Task: estimate the PET-OMAD-S (machine-learned potential) result for SbTe3Se2 (Pm) (remark: doubtful: the cell and its end members may not have kept one structure).
Answer: formation energy referenced to the P2/m phases of SbTe5 and SbSe5 -26.53 meV per atom